MACE-MPA-0 (machine-learned potential) predicts that TiNbN2 (P4/mmm, No. 123) has a conventional cell volume (Z = 1) of 41.12 Å³ and a volume per atom of 10.28 Å³.

PET-OMat-S (machine-learned potential) predicts that V2Ag2MgBaO8 (P-3, No. 147) has a conventional cell volume (Z = 1) of 199.4 Å³.

r2SCAN gives Ta2Mn3Al (P63/mmc) a conventional cell volume of 172.4 Å³ and a number of formula units Z of 2.

HSE06+D3 gives PdCsBr3 (Pm-3m, No. 221) a conventional cell volume of 138.9 Å³ and a number of formula units Z of 1.

PBE gives Ta6C5Si (C2/m, No. 12) a conventional cell volume of 291.9 Å³ and a number of formula units Z of 2.

r2SCAN predicts that SnIn2ZnN4 (I-4, No. 82) has a conventional cell volume of 232.2 Å³ and a number of atoms in the cell of 16.

r2SCAN gives Zr6NiGa2 (P-62m) a conventional cell volume (9 atoms) of 179.4 Å³.

r2SCAN predicts that Sc4WRu5 (P4/mmm) has a conventional cell volume (Z = 1) of 159.9 Å³.